Computed values

At the r2SCAN+rVV10 level, TlBiPo₂ [R3̄m, rhombohedral] shows a mean onsite force constant of the thallium atoms of 25 N/m, a mean onsite force constant of the bismuth atoms of 53 N/m and a mean onsite force constant of the polonium atoms of 56 N/m.